DFT results

| crystal | symmetry | functional | remark | result |
|---|---|---|---|---|
| Mg2Pd2Sn intermetallic | Immm, no. 71 | DFT (r2SCAN) | - | cell volume V 186.8 Å³; number of atoms in the cell 10 |
| Ni2Pt2GeSi3 | Pm, no. 6 | DFT-PBE | - | cell volume V 114.1 Å³; number of formula units Z 1 |
| silver thallium indium iodide Ag2TlInI4 | P2/m, no. 10 | MACE-MPA-0 (machine-learned potential) | - | cell volume V 286.9 Å³; number of formula units Z 1 |
| MgZn4S3Te2 | R3m, no. 160 | HSEsol | - | cell volume V (hexagonal axes) 699.1 Å³; number of formula units Z 3 |
| zinc-blende CdO | - | DFT-PBEsol | - | cell volume V 130.6 Å³; number of atoms in the cell 8 |
| lead tin sulfide PbSnS3 | P4/mbm, no. 127 | DFT-PBEsol | - | cell volume V 233.4 Å³; number of formula units Z 2 |
| potassium zinc indium selenide KZn2InSe4 | I222, no. 23 | DFT-PBEsol | - | cell volume V 433.0 Å³; number of formula units Z 2 |
| francium zinc telluride Fr2Zn2Te3 | C2/m, no. 12 | r2SCAN+D3(BJ) | - | cell volume V 530.7 Å³; number of atoms in the cell 14; volume per atom 37.91 Å³ |
| silver copper sulfide AgCuS | Cmcm, no. 63 | DFT (LDA) | doubtful: it relaxed to a cell whose proportions differ from the given one's by over 8% | cell volume V 195.0 Å³; number of atoms in the cell 12; volume per atom 16.25 Å³ |
| copper tantalum sulfide CuTaS3 | P21/m, no. 11 | DFT (r2SCAN) | - | cell volume V (20 atoms) 410.6 Å³; volume per atom 20.53 Å³ |
| magnesium mercury sulfide Mg4HgS5 | R-3m, no. 166 | revTPSS | - | cell volume V (hexagonal axes) 553.4 Å³; number of formula units Z 3 |
| In7P5Sb2 | R3m | DFT (r2SCAN) | - | cell volume V (hexagonal axes) 1188 Å³; number of atoms in the cell 42 |
| zirconium niobium nickel silicide ZrNbNiSi2 | C2/m, no. 12 | DFT (r2SCAN) | - | cell volume V (Z = 4) 301.0 Å³; volume per atom 15.05 Å³ |
| trirutile CoSb2O6 | - | MACE-MPA-0 (machine-learned potential) | - | cell volume V (Z = 2) 210.8 Å³; volume per atom 11.71 Å³ |
| Fe2Co2Ir3Pd | R3m | DFT (r2SCAN) | - | cell volume V (hexagonal axes, Z = 3) 322.1 Å³; volume per atom 13.42 Å³ |
| Mg3HgS2Se2 | R3m, no. 160 | DFT-PBEsol | - | cell volume V (hexagonal axes) 599.9 Å³; number of formula units Z 3 |
| strontium calcium indium nitride SrCaInN | Cmcm, no. 63 | DFT (r2SCAN) | - | cell volume V 390.2 Å³; number of atoms in the cell 16 |
| MgPd4Ag intermetallic | Cmmm, no. 65 | DFT (r2SCAN) | - | cell volume V (12 atoms) 185.3 Å³ |
| calcium tin oxide Ca2Sn3O8 | C2/m, no. 12 | B3LYP | - | cell volume V 369.6 Å³; number of atoms in the cell 26 |
| indium aluminum nitride In5Al3N8 | Cm, no. 8 | BEEF-vdW | - | cell volume V 446.2 Å³; number of formula units Z 2 |
| Rh5Zn intermetallic | P4/mmm, no. 123 | DFT (r2SCAN) | - | cell volume V 81.83 Å³; number of atoms in the cell 6 |
| GePb8C | R3m | r2SCAN+rVV10 | - | cell volume V (hexagonal axes) 1027 Å³; number of formula units Z 3 |
| cobalt iron oxide CoFe3O6 | Cm, no. 8 | r2SCAN+U | - | cell volume V (20 atoms) 219.0 Å³ |
| KBiTi2O6 | Pma2 | MS2 | - | cell volume V 248.6 Å³; number of formula units Z 2 |